Fe2BrF5 (Imm2) / r2SCAN+U / magnetic moment: 0.00 μB per atom
Tl2Cu2SiS4 (Ibam) / DD-r2SCANH with spin-orbit coupling / excess of the least direct gap over the band gap by DD-r2SCANH: 0.32 eV